Computed values

r²SCAN run on Mg4Mo3WN8 [Imm2, orthorhombic] finished: longest distance from N to its first shell of neighbours = 2.153 Å